| formula | space group | case | functional | remark | result |
|---|---|---|---|---|---|
| Fe3Pt2Ni | P4/mmm | (110) slab, thickness t = 7.5 Å | HSE | doubtful: it includes the strain energy of another functional's geometry | surface formation energy 2.05 J/m² |
| TbFe2Zn20 | Fd-3m | - | r²SCAN | - | EFG V_zz (Tb) 0.00 ×10²¹ V/m²; EFG V_zz (Fe) -4.76 ×10²¹ V/m²; quadrupole asymmetry parameter for iron 0.00 |
| NbCoGe | Pnma | (001) surface, 7.1 Å film | GGA-PBEsol | - | surface formation energy 2.95 J/m² |
| SrSc2(SeO3)4 | P-1 | strontium on the scandium site, 1e site, x = 0.5, y = 0.5, z = 0, in the growth limit that most favours the defect | r²SCAN with HSE06 band edges | further charges may be stable | ΔH_f (E_F = E_VBM + E_g/2) 0.70 eV |
| NbSc electrode on Al2O3 | - | - | r²SCAN with HSE06 band edges | a learned potential made the glass; doubtful | p-type Schottky barrier height 4.904 eV |
| ordered AuInSe1.5S0.5 | Pm | - | DSH | - | calculated electronic band gap 2.69 eV |
| Ba13Sn8Si6As22 | I-42m | - | r²SCAN+rVV10 | - | in-plane electron effective mass m*_ab 1.0 m₀; electron effective mass along [001] 0.65 m₀ |
| Na3Sn2ClF6 | R-3c | - | r²SCAN | - | F 2p orbital occupancy per atom 5.7; fluorine 2p band centre (filled states only, valence band top at zero) -3.84 eV |
| L21 Cu2ZnAl | Fm-3m | - | r²SCAN | - | nearest-neighbour bond length d(Cu–Al) 2.54 angstrom; nearest-neighbour bond length d(Cu–Zn) 2.54 angstrom |
| CaMn2O6 | C2/m | - | r²SCAN+U | - | effective mass of electrons 6.60 m₀ |
| YZr2Sn | Cmcm | (010) surface | r²SCAN | - | r²SCAN adsorption energy E_ads of molecularly adsorbed CH4 -0.25 eV |
| Sr6IrAu | C2/m | - | r²SCAN+rVV10 | - | DOS at the Fermi level 0.67 per eV per atom |